Calculated properties

[r2SCAN+rVV10, for its lowest face] Cl4 Zr1 (P2₁2₁2, #18): specific surface energy = 0.11 J/m^2, surface ionization energy = 8.10 eV